DFT results

[DFT (PBE)] PtS (P42/mmc): unit cell volume = 76.29 Å³, number of atoms in the cell = 4
[PET-MAD-S 1.6 (machine-learned potential)] IrInS4 (P2/m): unit cell volume = 117.9 Å³, number of atoms in the cell = 6
[DFT (PBEsol)] α-manganese sulfide (Fm-3m): unit cell volume = 125.7 Å³, number of formula units Z = 4, volume per atom = 15.71 Å³
[hybrid DFT (HSE06)] ScNiCaO₄ (P2/c): conventional cell volume = 176.3 Å³, number of formula units Z = 2, volume per atom = 12.59 Å³
[SevenNet-l3i5 (machine-learned potential)] GaIn₃N₂As₂ (R3m): volume of the conventional unit cell (hexagonal axes) = 990.1 Å³, number of formula units Z = 6
[MACE-MPA-0 (machine-learned potential)] FeV₁₀ (C2/m): volume of the conventional unit cell (22 atoms) = 286.2 Å³, volume per atom = 13.01 Å³
[PET-OMat-S (machine-learned potential)] Ni₃PtB₂ (Fmm2): cell volume (24 atoms) = 233.9 Å³
[MACE-MPA-0 (machine-learned potential)] AlIr₂Ta (P4/mmm): volume of the unit cell = 59.59 Å³, number of formula units Z = 1
[DFT (PBEsol)] TlI (Fm-3m): volume of the conventional unit cell = 324.4 Å³, number of atoms in the cell = 8
[r2SCAN+rVV10] NbO₂Br₂ (P-1): volume of the conventional unit cell (Z = 2) = 202.4 Å³, volume per atom = 20.24 Å³
[DFT (PBE)] RuLaSi₃ (I4mm): conventional cell volume (Z = 2) = 182.2 Å³
[r2SCAN+rVV10] SnSrCs₂Te₄ (I-42m): unit cell volume (16 atoms) = 664.6 Å³
[hybrid DFT (HSE06)] hexagonal nickel nitride: conventional cell volume = 76.53 Å³, number of atoms in the cell = 8
[r2SCANh] ilmenite-type lithium niobate (R-3): cell volume V (hexagonal axes) = 331.8 Å³, number of formula units Z = 6, volume per atom = 11.06 Å³
[MACE-MPA-0 (machine-learned potential)] AlScIn₂O₆ (R3): unit-cell volume (hexagonal axes) = 348.0 Å³, number of formula units Z = 3
[SevenNet-l3i5 (machine-learned potential)] ScNi4Li (F-43m): cell volume = 308.9 Å³, number of atoms in the cell = 24, volume per atom = 12.87 Å³